With HSE12s, we obtain for the cesium copper bromide CsCuBr2 (P4/nmm) a unit-cell volume of 261.7 Å³ and a number of atoms in the cell of 8.
With DFT-PBEsol, we obtain for AgGaOTe (R3m) a cell volume (hexagonal axes) of 224.8 Å³ and a number of atoms in the cell of 12.
Calculations on Al2BiO8Sb (Cmmm) with DFT (LDA) yield a unit cell volume (Z = 2) of 250.1 Å³.
With DFT-PBEsol, we obtain for intermetallic Co2PtNi2Al5 (Amm2) a conventional cell volume of 242.7 Å³ and a number of formula units Z of 2.